Mn3Fe (space group Immm) / DFT (r2SCAN) / Drude plasma frequency 2.91 eV / RMS Fermi velocity 2.31 ×10⁵ m/s / electrical resistivity times electron MFP 15.2 ×10⁻¹⁶ Ω m² / lowest Drude plasma frequency 2.50 eV / maximum plasma frequency 3.57 eV / resistivity–mean free path product along the best axis 10.7 ×10⁻¹⁶ Ω m²